Mg3MoO6 in R3 was studied in DFT-r2SCAN (remark: without LO-TO splitting), where its ω$_{max}$(Γ) equals 791 cm⁻¹.
VCrMnGe in F-43m was studied in DFT-r2SCAN (remark: doubtful; without LO-TO splitting), where its ω$_{max}$(Γ) equals 291 cm⁻¹.
Within WC, HgHf2Ti in P4/mmm (remark: without LO-TO splitting) is found to have an ω$_{max}$(Γ) of 244 cm⁻¹.
Ba3CaSn2 in Ibam was studied in DFT-r2SCAN (remark: without LO-TO splitting), where its ω$_{max}$(Γ) equals 190 cm⁻¹.
Within DFT-r2SCAN, Cu$_2$MnGaSe$_4$ in I-42m (remark: without LO-TO splitting) is found to have an ω$_{max}$(Γ) of 239 cm⁻¹.
Within DFT-r2SCAN, Sr$_3$AgF$_7$ in Cmcm (remark: without LO-TO splitting) is found to have an ω$_{max}$(Γ) of 374 cm⁻¹.
Within DFT-PBEsol, BAl$_3$P$_3$As in P3m1 (remark: without LO-TO splitting) is found to have an ω$_{max}$(Γ) of 685 cm⁻¹.
VSn$_3$S$_5$Se$_3$ in Cm was studied in SevenNet-0 (machine-learned potential) (remark: without LO-TO splitting), where its ω$_{max}$(Γ) equals 266 cm⁻¹.
Within DFT-r2SCAN, Ti$_2$MoPt in Fm-3m (remark: without LO-TO splitting) is found to have an ω$_{max}$(Γ) of 267 cm⁻¹.
NbSe in P6$_3$/mmc (on the lattice of NbS) was studied in DFT-PBEsol (remark: without LO-TO splitting), where its ω$_{max}$(Γ) equals 320 cm⁻¹.
Mn$_3$Al$_2$Si$_3$O$_{12}$ garnet was studied in r2SCAN+U (remark: without LO-TO splitting), where its ω$_{max}$(Γ) equals 1030 cm⁻¹.
KLi2Cu3P2 in R-3m was studied in PET-OMAD-S (machine-learned potential) (remark: without LO-TO splitting), where its ω$_{max}$(Γ) equals 404 cm⁻¹.